Crystal & Symmetry & Case & Functional & Result \\
\hline
LiVO2(TeO3) & P212121 & self-trapped hole & r2SCAN meta-GGA & polaron stabilization energy 0.71 eV; level energy relative to the VBM (E − E_VBM) 1.73 eV; distortion energy E_dist 1.02 eV; migration barrier 0.25 eV \\
LaMn₂Si₂ & No. 139 & double counting: fixed, kelvin: 600 & r2SCAN+DMFT at 600 K with a fixed double counting & magnetic-ion PDOS normalized to the total DOS at the poorer DMFT gap edge (0 when the gap is absent or determined by a wide band) 0.00 % \\